DFT results

Ba2Ag5Al4Ge in Amm2 was studied in r2SCAN, where its absorptive part of the interband relative permittivity at 0.5 eV equals 40, its absorptive part of the interband relative permittivity at 0.75 eV equals 33, its absorptive part of the interband relative permittivity at 1 eV equals 30, its absorptive part of the interband relative permittivity at 1.25 eV equals 29, its absorptive part of the interband relative permittivity at 1.5 eV equals 25 and its absorptive part of the interband relative permittivity at 2 eV equals 22. Within r2SCAN, the (11-1) surface of CuZn2(AsO4)2 in P-1 (ending in O over O and ZnO) is found to have a displacement of surface oxygen atoms away from the middle of the slab of 0.04 Å. TiIrCu$_{4}$ in F-43m was studied in PBEsol, where its ΔH$_{f}$ equals -0.17 eV atom⁻¹. PbAl2Si2O8 in C2/c was studied in r2SCAN, where its elastic modulus c$_{44}$ equals 25.3 GPa, its elastic modulus c$_{55}$ equals 35.0 GPa, its elastic modulus c$_{66}$ equals 16.3 GPa, its elastic modulus c$_{15}$ equals 26.1 GPa, its elastic modulus c$_{25}$ equals -9.3 GPa and its elastic modulus c$_{35}$ equals 5.2 GPa. Within r2SCAN, BaInSn in Imm2 is found to have an absorptive part of the interband relative permittivity at 0.5 eV of 20, an absorptive part of the interband relative permittivity at 0.75 eV of 19, an absorptive part of the interband relative permittivity at 1 eV of 19, an absorptive part of the interband relative permittivity at 1.25 eV of 25, an absorptive part of the interband relative permittivity at 1.5 eV of 27 and an absorptive part of the interband relative permittivity at 2 eV of 21. Co$_{5}$Ir in P4/mmm (biaxially strained by -0.5% in the (001) plane) was studied in PBEsol, where its length of lattice vector a equals 2.536 Å, its lattice constant c equals 10.29 Å, its mass density equals 12.21 g/cm³, its average nearest-neighbor distance ⟨d$_{NN}$⟩ equals 2.454 Å, its minimum distance from Ir to its nearest neighbors equals 2.536 Å and its longest Ir bond length in the first coordination shell equals 2.573 Å. SrFe$_{2}$Se$_{4}$ in I4/m was studied in v2-sregTM, where its total magnetic moment per atom equals 0.58 μB/atom. Within r2SCAN, CoRuGaGe in F-43m is found to have a n(Co 3d) per atom summed over filled states of 8.0, a Co 3d-band center vs. E$_{F}$ (occupied states) of -2.00 eV, a n(Ru 4d) per atom summed over filled states of 7.6, a Ru 4d-band center vs. E$_{F}$ (occupied states) of -2.84 eV, a n(Ga 4s) per atom summed over filled states of 1.1 and a Ga 4s-band center vs. E$_{F}$ (occupied states) of -7.95 eV. ordered V$_{3}$In$_{0.5}$Al$_{0.5}$ in Pm-3 was studied in HSE06, where its calculated E$_{gap}$ equals 0.00 eV. Within r2SCAN, CrRu$_{2}$Ir$_{6}$ in C2/m (under biaxial strain of +1.6% in the (001) plane, other dimensions fixed) is found to have a calculated E$_{gap}$ of 0.00 eV. Within PET-OMat-S (machine-learned potential), RbIrS$_{2}$ in R3m is found to have a bulk modulus B$_{0}$ of 67 GPa. Sc$_{5}$C$_{2}$Cl$_{9}$ in P-1 was studied in r2SCAN, where its mass density equals 2.56 g/cm³, its formation energy ΔE$_{cp}$ relative to the most competing phases equals 98 meV/atom and its cohesive energy equals 4.92 eV atom⁻¹.